Au₂InSn (Pmmn, no. 59); DFT-r2SCAN; unscreened plasma frequency: 6.26 eV; √⟨v_F²⟩: 10.6 ×10⁵ m/s; product of electrical resistivity ρ and carrier mean free path λ: 14.0 ×10⁻¹⁶ Ω m²; ω_p,min: 5.76 eV; ω_p,max: 6.88 eV; resistivity–mean free path product along the best axis: 12.0 ×10⁻¹⁶ Ω m²
Ba₂RhPtIn₄ (Amm2, no. 38); DFT-r2SCAN; unscreened plasma frequency: 3.64 eV; √⟨v_F²⟩: 5.46 ×10⁵ m/s; product of electrical resistivity ρ and carrier mean free path λ: 21.4 ×10⁻¹⁶ Ω m²; ω_p,min: 3.37 eV; ω_p,max: 3.78 eV; resistivity–mean free path product along the best axis: 20.0 ×10⁻¹⁶ Ω m²
AgCuOS (P2₁/m, no. 11); DFT-r2SCAN; unscreened plasma frequency: 3.40 eV; √⟨v_F²⟩: 3.61 ×10⁵ m/s; product of electrical resistivity ρ and carrier mean free path λ: 18.2 ×10⁻¹⁶ Ω m²; ω_p,min: 2.15 eV; ω_p,max: 4.42 eV; resistivity–mean free path product along the best axis: 12.9 ×10⁻¹⁶ Ω m²
La₄Rh₂I (R3̄m, no. 166); r2SCAN+rVV10; unscreened plasma frequency: 2.51 eV; √⟨v_F²⟩: 2.98 ×10⁵ m/s; product of electrical resistivity ρ and carrier mean free path λ: 25.3 ×10⁻¹⁶ Ω m²; ω_p,min: 1.80 eV; ω_p,max: 2.79 eV; resistivity–mean free path product along the best axis: 21.6 ×10⁻¹⁶ Ω m²
Sr₂SnTeSe₅ (Cmc2₁, no. 36); r2SCAN+rVV10; unscreened plasma frequency: 2.91 eV; √⟨v_F²⟩: 9.12 ×10⁵ m/s; product of electrical resistivity ρ and carrier mean free path λ: 53.5 ×10⁻¹⁶ Ω m²; ω_p,min: 0.29 eV; ω_p,max: 5.02 eV; resistivity–mean free path product along the best axis: 18.1 ×10⁻¹⁶ Ω m²
La₃Sc₂Zn₃ (Immm, no. 71); DFT-r2SCAN; unscreened plasma frequency: 2.08 eV; √⟨v_F²⟩: 2.12 ×10⁵ m/s; product of electrical resistivity ρ and carrier mean free path λ: 26.4 ×10⁻¹⁶ Ω m²; ω_p,min: 1.23 eV; ω_p,max: 2.76 eV; resistivity–mean free path product along the best axis: 15.9 ×10⁻¹⁶ Ω m²
Cu₆Zn₃Si (P2₁/m, no. 11); DFT-r2SCAN; unscreened plasma frequency: 6.11 eV; √⟨v_F²⟩: 8.17 ×10⁵ m/s; product of electrical resistivity ρ and carrier mean free path λ: 11.5 ×10⁻¹⁶ Ω m²; ω_p,min: 5.10 eV; ω_p,max: 7.09 eV; resistivity–mean free path product along the best axis: 8.64 ×10⁻¹⁶ Ω m²
GdRhI (P3̄m1, no. 164); r2SCAN+rVV10; unscreened plasma frequency: 0.71 eV; √⟨v_F²⟩: 2.12 ×10⁵ m/s; product of electrical resistivity ρ and carrier mean free path λ: 288 ×10⁻¹⁶ Ω m²; ω_p,min: 0.69 eV; ω_p,max: 0.73 eV; resistivity–mean free path product along the best axis: 246 ×10⁻¹⁶ Ω m²
CaPtAl₁₁ (C2/m, no. 12); DFT-r2SCAN; unscreened plasma frequency: 6.11 eV; √⟨v_F²⟩: 8.25 ×10⁵ m/s; product of electrical resistivity ρ and carrier mean free path λ: 11.7 ×10⁻¹⁶ Ω m²; ω_p,min: 5.03 eV; ω_p,max: 7.23 eV; resistivity–mean free path product along the best axis: 8.63 ×10⁻¹⁶ Ω m²
La2ScMg (P4/mmm); DFT-r2SCAN; unscreened plasma frequency: 3.43 eV; √⟨v_F²⟩: 3.53 ×10⁵ m/s; product of electrical resistivity ρ and carrier mean free path λ: 16.0 ×10⁻¹⁶ Ω m²; ω_p,min: 3.37 eV; ω_p,max: 3.53 eV; resistivity–mean free path product along the best axis: 14.4 ×10⁻¹⁶ Ω m²
Mg₁₄GaAl (P6̄m2, no. 187); DFT-r2SCAN; unscreened plasma frequency: 5.79 eV; √⟨v_F²⟩: 8.69 ×10⁵ m/s; product of electrical resistivity ρ and carrier mean free path λ: 13.4 ×10⁻¹⁶ Ω m²; ω_p,min: 5.69 eV; ω_p,max: 5.98 eV; resistivity–mean free path product along the best axis: 12.5 ×10⁻¹⁶ Ω m²
Bi₂CoPd₃O₈ (P1̄, no. 2); r2SCAN+U; unscreened plasma frequency: 2.39 eV; √⟨v_F²⟩: 3.50 ×10⁵ m/s; product of electrical resistivity ρ and carrier mean free path λ: 42.9 ×10⁻¹⁶ Ω m²; ω_p,min: 0.57 eV; ω_p,max: 4.02 eV; resistivity–mean free path product along the best axis: 17.2 ×10⁻¹⁶ Ω m²